GGA-PBEsol predicts that YPd2Sn (Fm-3m) has a clean-limit London penetration depth of 69 nm, a clean-limit coherence length of 50 nm and a superconducting gap anisotropy on the Fermi surface of 54 %.